elpasolite Cl6Cs2NaY by GGA-PBE => total spin moment 0.00 μB/formula unit
GeZr (space group P213) by r2SCAN meta-GGA => total spin moment 0.00 μB/formula unit
Fe3GeSn (space group R3m) by r2SCAN meta-GGA (remark: another spin order may be lower) => total spin moment 7.04 μB/formula unit
MoPF (space group P-6m2) by MS2 => total spin moment 0.00 μB/formula unit
NiGaSbS4 (space group R-3m) by r²SCAN+rVV10 => total spin moment 0.00 μB/formula unit
TiCrSi2 (space group Cmce) by r2SCAN meta-GGA => total spin moment 0.00 μB/formula unit
Ba7Cu4S4 (space group P-3m1) by GGA-PBE => total spin moment 0.00 μB/formula unit
Be2InLiTe4 (space group I-42m) by r²SCAN+rVV10 => total spin moment 0.00 μB/formula unit
C4HgN4NiS4 (space group I-4) by MS-B86bl (remark: another spin order may be lower) => total spin moment 2.00 μB/formula unit
Fe2O6PbSn (space group Fm-3m) by GGA-PBEsol (remark: another spin order may be lower) => total spin moment 6.59 μB/formula unit
Cl2Na5S4V (space group Amm2) by r²SCAN+rVV10 => total spin moment 0.00 μB/formula unit
AlB4Fe10Mn4 (space group P-4m2) by r2SCAN meta-GGA => total spin moment 34.35 μB/formula unit
CoNb2O6 (space group C2/m) by GGA-PBEsol (remark: other calculations of this phase find no net moment) => total spin moment 3.00 μB/formula unit
C5NNb4Ta2 (space group C2/m) by r2SCAN meta-GGA => total spin moment 0.00 μB/formula unit
Cu4ZnAl (space group C2/m) by r2SCAN meta-GGA => total spin moment 0.00 μB/formula unit
CsFeO4 (space group Pnma) by r²SCAN+U => total spin moment 1.00 μB/formula unit